Calculated properties

crystal & space group & method & result \\
\hline
FeRbIO$_{6}$ & P312, no. 149 & a learned potential, which relaxed it where DFT didn't & volume V from ML-potential-only geometry optimization 15.10 Å³ per atom; formation energy ΔE$_{f}$ predicted by a machine-learned interatomic potential (MLIP) for its own relaxed structure -1.008 eV atom⁻¹; energy above hull after MLIP-only relaxation 80 meV atom⁻¹ \\
IrLiO$_{3}$ & C2/c, no. 15 & DFT-r2SCAN & magnetic moment 0.00 μ_B/atom \\